Computed values

Ca-In-Al compound CaInAl in No. 187 / r2SCAN / E_hull 89 meV atom⁻¹ / cohesive energy per atom 3.08 eV per atom / total density of states (TDOS) at E_F 0.41 per eV per atom / unenhanced Sommerfeld coefficient γ 2.88 mJ/(mol K²) / crystal density 4.07 g/cc